Simulation summary

Formula, Symmetry, System, Theory, Remark, Result, measured
beta-stannous fluoride, "P212121, orthorhombic", -, r2SCAN, signs depend on the cell's orientation, lattice-mediated part of the Pockels coefficient r41 1.07 pm/V; lattice-mediated part of the Pockels coefficient r63 -0.57 pm/V; lattice-mediated part of the Pockels coefficient r52 -0.55 pm/V, -
VCrCa2O6, "P21/c, monoclinic", -, r2SCAN+U, -, average Bader charge of Ca 1.61 e; average Bader charge of Cr 1.91 e; average Bader charge of V 2.38 e; average Bader charge of O -1.25 e, -
zinc aluminate spinel, -, -, r2SCAN, -, "m*_DOS,e 0.37 m_0; valence-band DOS effective mass 7.86 m_0; minimum energy separation to the next conduction band for states near the CBM 3.29 eV; lightest principal electron mass 0.38 m_0; effective electron mass mn* in the direction of largest mass 0.38 m_0; energy separation between the CBM and the opposite-spin conduction band edge 0.00 eV", -
Sn2ZnMg3O8, "R-3m, rhombohedral", -, HSE06, -, calculated Eg 3.09 eV, -
CdTh5Se4, C2/m, -, HSE06, -, calculated Eg 0.00 eV, -
Ni2LiSi, "Fm-3m, cubic", -, r2SCAN, "metallic, and in good metals electrons carry most of the heat", carrier thermal conductivity at 300 K according to the Wiedemann–Franz law 110 W m-1 K-1; K/μ 2.41; longitudinal speed of sound 6.49 km/s; vt 3.35 km/s; Debye-averaged speed of sound 3.75 km/s; TD 513 K; minimum lattice thermal conductivity κ_min 1.5 W m-1 K-1, -
chalcopyrite zinc tin phosphide, -, +2% biaxial strain in the (001) plane, HSE06, -, "calculated minimum direct energy gap 1.503 eV; median of the optical transition energies 4.952 eV; E_strain 5.987 meV atom⁻¹; average in-plane normal stress (+ tensile, − compressive) 2.122 GPa", unstrained ZnSnP2 (I-42d): band gap 1.66 eV
Pd2Ag2Al, I4/mmm, -, PBEsol, -, N(E) within ~0.2 eV of EF 0.268 states/eV per atom; Hill-averaged shear modulus GH 51.33 GPa; Hill Young's modulus EH 138.0 GPa; C11 224.2 GPa; C12 91.98 GPa; C13 129.9 GPa, -
CaAs2P, "P-1, triclinic", -, HSE06, -, calculated Eg 0.00 eV, -
TlGeBr2Cl, "Cm, monoclinic", -, r2SCAN+rVV10, -, EFG Vzz (Tl) -4.31 ×10²¹ V/m²; quadrupole asymmetry parameter for thallium 0.33; EFG Vzz (Ge) -3.87 ×10²¹ V/m²; quadrupole asymmetry parameter for germanium 0.15; magnitude of the Ge quadrupole coupling constant 18.3 MHz; highest-frequency Ge NQR line 3.05 MHz, -
ZrHf2N, "Cmmm, orthorhombic", -, r2SCAN, -, "abs. cross section per particle volume (small sphere in water, 400–700 nm) 15 μm²/μm³; abs. cross section per particle volume (small sphere in water, 700–1350 nm) 4.7 μm²/μm³", -
MnMgBaF7(0 1 0) surface, "P21/c, monoclinic", "outermost layer F, subsurface F (out of 3 F), 2 F (out of 3 F) and Mg", r2SCAN+U, -, "shift of the outer F atoms toward the vacuum, relative to the slab midplane -1.41 Å", -
half-Heusler RuZrTe, -, -, revTPSS, -, formation enthalpy -0.68 eV/atom, -
In3Ta, "I4/mmm, tetragonal", -, PBEsol, -, minimum optical phonon frequency ω_min at the Γ point (imaginary modes negative) 76.16 cm-1, -
RuAgO4, "I-4, tetragonal", -, r2SCAN, -, total magnetic moment per atom 0.17 Bohr magnetons per atom, -
mercury(I) perrhenate, "P21/c, monoclinic", -, r2SCAN+rVV10, -, K/μ 2.21; longitudinal speed of sound 2.35 km/s; vt 1.25 km/s; Debye-averaged speed of sound 1.40 km/s; TD 164 K; minimum lattice thermal conductivity κ_min 0.42 W m-1 K-1, -
Al3Co3WTa, "Pmm2, orthorhombic", -, r2SCAN, doubtful, formation enthalpy -0.14 eV/atom, -
NiTeO4, "P21/c, monoclinic", at 300 K, r2SCAN+U, -, lattice thermal conductivity κL in the a direction 16 W m-1 K-1; κL along b 17 W m-1 K-1; lattice thermal conductivity along the c axis 24 W m-1 K-1, -
Mn4Co2O11, "P-1, triclinic", "element: O, u: Mn 0.7", r2SCAN+U with 0.7 eV on Mn, -, formation energy of a surface O vacancy 1.72 eV, -
thorium nitride fluoride, "R-3m, rhombohedral", vacancy on the N sublattice, r2SCAN with HSE06 band edges, -, number of unpaired spins in charge state +3 0.00; number of unpaired spins in charge state +2 1; number of unpaired spins in charge state +1 0.00, -
RbAgGaF6, C2, -, SevenNet-0 (machine-learned potential), doubtful, minimum optical phonon frequency ω_min at the Γ point (imaginary modes negative) 56.87 cm-1, -
Pd6SbTe2, "I4mm, tetragonal", -, r2SCAN, "metallic, and in good metals electrons carry most of the heat", K/μ 3.96; longitudinal speed of sound 3.71 km/s; vt 1.61 km/s; Debye-averaged speed of sound 1.82 km/s; TD 203 K; minimum lattice thermal conductivity κ_min 0.54 W m-1 K-1, -
SrCo2(PO4)2, P-1, -, r2SCAN+U, -, shear modulus μ 27.6 GPa; modulus of elasticity 72.3 GPa; Poisson's ratio ν 0.31; calculated density 3.71 g/cm3; K 62.6 GPa; universal anisotropy 0.79, -
In2PSb, "C2/m, monoclinic", -, HSE12s, -, minimum optical phonon frequency ω_min at the Γ point (imaginary modes negative) 73.50 cm-1, -